First-principles data

Formula	Symmetry	Theory	Result
monoclinic Ti$_4$IrS$_8$ (titanium iridium sulfide)	C2/m	DFT-r2SCAN	interband ε2 (3 eV) 8.9; interband ε2 (5 eV) 8.7
full-Heusler InNi$_2$Ti	-	DFT-r2SCAN	interband ε2 (0.5 eV) 39; interband ε2 (0.75 eV) 45; interband ε2 (1 eV) 24; interband ε2 (1.25 eV) 13; interband ε2 (1.5 eV) 13; interband ε2 (2 eV) 21
La2Ru	Pnma	DFT-r2SCAN	interband ε2 (3 eV) 18; interband ε2 (5 eV) 6.9
orthorhombic Ta-Nb-Ru compound Ta$_2$Nb$_5$Ru	Pbam	DFT-r2SCAN	interband ε2 (3 eV) 19; interband ε2 (5 eV) 18
orthorhombic GdMnB$_4$ (gadolinium manganese boride)	Pbam	DFT-r2SCAN	interband ε2 (0.5 eV) 30; interband ε2 (0.75 eV) 24; interband ε2 (1 eV) 22; interband ε2 (1.25 eV) 25; interband ε2 (1.5 eV) 20; interband ε2 (2 eV) 16
Ti4NiZn5	P4/mmm	DFT-r2SCAN	interband ε2 (0.5 eV) 57; interband ε2 (0.75 eV) 40; interband ε2 (1 eV) 27; interband ε2 (1.25 eV) 21; interband ε2 (1.5 eV) 21; interband ε2 (2 eV) 16
orthorhombic VRhB$_3$ (vanadium rhodium boride)	Cmcm	DFT-r2SCAN	interband ε2 (0.5 eV) 47; interband ε2 (0.75 eV) 43; interband ε2 (1 eV) 40; interband ε2 (1.25 eV) 33; interband ε2 (1.5 eV) 25; interband ε2 (2 eV) 24
Zr3TaRu4	R-3m	DFT-r2SCAN	interband ε2 (0.5 eV) 56; interband ε2 (0.75 eV) 37; interband ε2 (1 eV) 28; interband ε2 (1.25 eV) 26; interband ε2 (1.5 eV) 21; interband ε2 (2 eV) 22